Computed values

Sn6Zn3Ca2 (space group Cmcm) was studied in r2SCAN, where its N(E_F) including spin-orbit coupling equals 0.22 per eV per atom.
Within PBEsol, Mo2ZrSiC4 (space group P3m1) is found to have a softest optical mode frequency at q = 0 (negative if unstable) of 83.32 cm⁻¹.
Within HSE06, OsRuTe4(110) surface (space group P2/m) (6.4 Å film) is found to have a computed band-gap energy of 0.00 eV.
Within r2SCAN, MgPdTe (space group F-43m) is found to have a formation enthalpy of -0.74 eV atom⁻¹.
Within r2SCAN, Ti3Te3S (space group P21/m) is found to have a Ti 3d partial density of states at the Fermi level per eV per Ti atom of 0.81, a Te 5s partial density of states at the Fermi level per eV per Te atom of 0.007, a Te 5p partial density of states at the Fermi level per eV per Te atom of 0.16 and a S 3p partial density of states at the Fermi level per eV per S atom of 0.032.
Within WC, Ni6Pt2LaCaB2 (space group P6/mmm) (-2% biaxial strain in the (0001) plane) is found to have an electronic density of states near the Fermi level (within about 0.4 eV) of 0.433 states/eV per atom, an elastic strain energy of 11.44 meV/atom and a mean in-plane stress σ_∥ (positive = tensile) of -6.869 GPa.
ZnHgS2 (space group Pmc21) was studied in r2SCAN, where its computed electronic band gap E_g in the nonpolar reference state equals 0.98 eV.
Within SevenNet-0 (machine-learned potential), AuMo4GeC2 (space group P-6m2) is found to have a formation enthalpy of -0.15 eV atom⁻¹.
SnLi2GeSe4 (space group Cm) was studied in r2SCAN+rVV10, where its Li-site V_zz equals 0.15 ×10²¹ V/m², its lithium electric field gradient (EFG) asymmetry parameter equals 0.16, its abs(C_Q) for Li equals 0.145 MHz, its highest ν_NQR(Li) equals 0.073 MHz, its Sn-site V_zz equals -9.27 ×10²¹ V/m² and its tin electric field gradient (EFG) asymmetry parameter equals 0.36.
Zr6IrP2 (space group P-62m) was studied in r2SCAN, where its DOS(E_F) equals 0.93 per eV per atom.
The point defect Gd_Y in YB6 (yttrium hexaboride) (space group Pm-3m) (1 in 8) was studied in PET-OMat-S (machine-learned potential), where its substitution energy E_sub equals -0.38 eV.
Within r2SCAN+rVV10, In4SbAs3 (space group P-43m) is found to have an averaged In self-IFC of 123 N/m, an averaged Sb self-IFC of 152 N/m and an averaged As self-IFC of 141 N/m.